With r2SCAN+rVV10, we obtain for LuSi2NbO8 (I-4) a formation energy of -3.18 eV/atom.
Calculations on TaW4Mo (Cmm2) with WC yield a calculated band gap of 0.00 eV.
With r2SCAN+rVV10, we obtain for SiSeS (P21/c) an elastic constant (C44) of 19.9 GPa, an elastic constant (C55) of 11.1 GPa, an elastic constant (C66) of 9.8 GPa, an elastic constant (C15) of 3.0 GPa, an elastic constant (C25) of -6.1 GPa and an elastic constant (C35) of -11.5 GPa.
Calculations on C₁₆H₁₅FO₄ (P1̄) with r2SCAN+rVV10 yield a volume of 8.8 Å³/atom.
Calculations on LaPt₂O₄ (I4₁/a) with r2SCAN meta-GGA yield a unscreened plasma energy of free electrons of 2.79 eV, a least unscreened plasma energy over polarisations of 0.60 eV, a lowest plasmon of 1.83 eV, a width of clear window above plasmon of 0.00 eV, a sunlight absorbed by an opaque piece of 63 % and a daylight through a 10 nm film of 91 %.
With r2SCAN meta-GGA, we obtain for Fe2Co2Ge (R-3m) a magnetic moment of 1.63 μB/atom.
With HSEsol, we obtain for Ga4GeS4 (Pa-3) a magnetic moment of 0.00 μB/atom.
With r2SCAN+rVV10, we obtain for C₁₄H₁₂N₂O₃S (P1̄) an electron effective mass of 3.10 m_e.
Calculations on CrIrAl₅ (P4/mmm) with r2SCAN meta-GGA yield an electrons per atom (filled shells, Cr 3d) of 5.2, a band centre from the Fermi level (filled shells, Cr 3d) of -2.20 eV, an electrons per atom (filled shells, Ir 5d) of 8.3, a band centre from the Fermi level (filled shells, Ir 5d) of -3.83 eV, an electrons per atom (filled shells, Al 3p) of 2.2 and a band centre from the Fermi level (filled shells, Al 3p) of -4.16 eV.
With HSE06 hybrid DFT, we obtain for PbMnPuO₅ (C2/c) a sizes of the largest moments within atomic spheres (Mn) of 3.90 μB, a sizes of the largest moments within atomic spheres (Pu) of 2.32 μB and a sizes of the largest moments within atomic spheres (O) of 0.15 μB.
With GGA-PBEsol, we obtain for InAl₄P₃As₂ (Imm2) (-3.6% biaxial strain parallel to (001), zero out-of-plane strain) (remark: without LO-TO splitting) a highest zone-center phonon of 484 cm-1.
With r2SCAN+U, we obtain for Mg₃FeSi₂O₈ (Pmc2₁) (at 600 kelvin) a lattice thermal conductivity (a) of 4.6 W/(m K), a lattice thermal conductivity (b) of 4.8 W/(m K) and a lattice thermal conductivity (c) of 2.6 W/(m K).
Calculations on electrons in the conduction band of aragonite-type BaCO₃ with r2SCAN with spin–orbit coupling yield a Seebeck coefficient at 600 K (doping 1e+18 per cm³) of -574 μV/K, a Seebeck coefficient at 600 K (doping 1e+19 per cm³) of -377 μV/K, a Seebeck coefficient at 600 K (doping 1e+20 per cm³) of -190 μV/K and a Seebeck coefficient at 600 K (doping 1e+21 per cm³) of -57 μV/K.
With r2SCAN+rVV10, we obtain for the (001) facet of CuZn(OH)₃Cl (P2₁/m) (top layer Cl, then 3 H, from the bulk band edges) a surface electron affinity of 3.94 eV.
With PBEsol+DMFT, we obtain for ZrTaNi2Si4 (P4mm) a calculated band gap of 0.00 eV.
With r2SCAN+rVV10, we obtain for amorphous Si74Mg20P6 oxide (remark: a learned potential made the glass; the cells have voids; this method failed its lab check; its conductivities tend to be low) a Allen-Feldman thermal conductivity (100 K) of 0.465 W/(m K), a Allen-Feldman thermal conductivity (150 K) of 0.646 W/(m K), a Allen-Feldman thermal conductivity (200 K) of 0.770 W/(m K), a Allen-Feldman thermal conductivity (250 K) of 0.858 W/(m K), a Allen-Feldman thermal conductivity (400 K) of 1.01 W/(m K) and a Allen-Feldman thermal conductivity (500 K) of 1.07 W/(m K).
Calculations on the point defect Co(Mo) in ErMoO₄F (P2₁/c) with r2SCAN with HSE06 band edges (remark: 4f levels left out) yield a transition level above valence band (-2/-3) of 4.55 eV and a transition level below conduction band (-2/-3) of 0.69 eV.
Calculations on monolayer WSe2 on Co(0001) with r2SCAN+rVV10 yield a unrelaxed work of separation of 1.02 J/m², a spacing of 2.44 Å, a work function of the contact of 5.02 eV and a change of vacuum level on adding the sheet of -0.825 eV.
Calculations on Ti₅CuSn₃ (P6₃/mcm) with r2SCAN meta-GGA yield a states at the Fermi level per eV per atom of its element (Ti 3d) of 0.98, a states at the Fermi level per eV per atom of its element (Cu 3d) of 0.15, a states at the Fermi level per eV per atom of its element (Sn 5s) of 0.007 and a states at the Fermi level per eV per atom of its element (Sn 5p) of 0.079.
With r2SCAN meta-GGA, we obtain for CaAl12O19 (P63mc) (at 600 K) a frequency below which heat is carried in 100 nm grains (50%) of 255 cm-1 and a frequency below which heat is carried in 100 nm grains (90%) of 563 cm-1.
With SCAN+rVV10, we obtain for SbS₂ (C2/m) (+1% biaxial strain parallel to (001), zero out-of-plane strain) a calculated smallest direct gap of 1.005 eV.
Calculations on a nearest-neighbor O(N)–S(N) pair in c-BN with HSE06 hybrid DFT yield a metastable transition level above valence band (+2/+1) of 4.34 eV, a metastable transition level below conduction band (+2/+1) of 1.45 eV, a metastable transition level above valence band (+1/0) of 4.31 eV and a metastable transition level below conduction band (+1/0) of 1.48 eV.
With r2SCAN+rVV10, we obtain for CdMnIn₄S₈ (P4̄) an electron density of states mass of 0.25 m_e, an effective density of conduction states at 300 K of 3.1e+18 per cm³, a distance to the next conduction band of its spin of 0.81 eV, a hole mass of 4.2 m_e, a hole density of states mass of 6.0 m_e and an effective density of valence states at 300 K of 3.7e+20 per cm³.
Calculations on AgHS (Aem2) (+0.75% biaxial strain parallel to (100)) with DFT-LDA (remark: doubtful: it relaxed to a cell whose proportions differ from the given one's by over 8%; without LO-TO splitting) yield a highest zone-center phonon of 2117 cm-1.